When Pd₂PbO₄ (space group I4₁/a) is calculated with r2SCAN, the net magnetic moment is 0.00 μB per formula unit. We ran r2SCAN on TiCr₂Se₄ (space group Cm) and found that its magnetic moment per formula unit is 8.00 μB. We ran optB88-vdW on V₃S₂Se₄ (space group P3̄m1) (remark: another spin order may be lower) and found that its total spin moment is 2.59 μB/formula unit. We ran r2SCAN on Ni₃GeS₄ (space group C2) and found that its total magnetic moment per formula unit is 0.00 μ_B.